r2SCAN+SOC run on TiW2Ru5Al2 (P4/mmm) finished: unit cell volume = 141.1 Å³, number of atoms in the cell = 10, volume per atom = 14.11 Å³
GGA-PBEsol run on CeAgCd2 (P42/mmc) finished: unit-cell volume = 362.9 Å³, number of formula units Z = 4
GGA-PBEsol run on PbAs2O6 (P-31m) finished: unit cell volume (Z = 1) = 115.1 Å³, volume per atom = 12.78 Å³
GFN1-xTB (tight binding) run on InGa5P5Sb (P3m1) finished: unit cell volume = 285.0 Å³, number of formula units Z = 1